Simulation summary

cubic SrF<sub>2</sub> (Fm-3m, #225) by r²SCAN → calculated least direct gap 7.70 eV
pyrite-type PtP<sub>2</sub> (Pa-3, #205) by GW (G0W0@r2SCAN) → calculated least direct gap 2.05 eV, quasiparticle weight at valence top 0.79, quasiparticle weight at conduction bottom 0.78, calculated least direct gap with spin-orbit coupling 2.08 eV